First-principles data

SrCr₃Ti₄O₁₂ [Im-3, No. 204] | r²SCAN+U | Ti–O nearest-neighbor distance: 1.98 Å | Cr–O nearest-neighbor distance: 2.05 Å | Sr–O nearest-neighbor distance: 2.65 Å
Ta₃S₂ (010)/CdZnTe₂ (100) [zincblende (110)] interface | r²SCAN+rVV10 (remark: this method failed a lab check: work of separation) | ideal work of separation: 0.363 J/m^2